{"formula": "Eu2B2O5", "sg": "P-1", "xc": "r²SCAN", "weighted surface energy of the Wulff shape [J/m^2]": 0.61, "Wulff area ratio A_{hkl}/A_total for the dominant form [%]": 36, "equilibrium morphology flatness": 1.49, "elongation of the crystal's equilibrium form": 1.04, "degree of sphericity of the equilibrium crystal habit": 0.85, "formation energy ΔE_f for a 5 nm crystallite [eV per atom]": -2.888}
{"formula": "barium zirconium sulfide Ba3Zr2S7", "sg": "No. 12", "xc": "r2SCAN+rVV10", "weighted surface energy of the Wulff shape [J/m^2]": 0.60, "Wulff area ratio A_{hkl}/A_total for the dominant form [%]": 29, "equilibrium morphology flatness": 1.23, "elongation of the crystal's equilibrium form": 1.21, "degree of sphericity of the equilibrium crystal habit": 0.92, "formation energy ΔE_f for a 5 nm crystallite [eV per atom]": -2.075}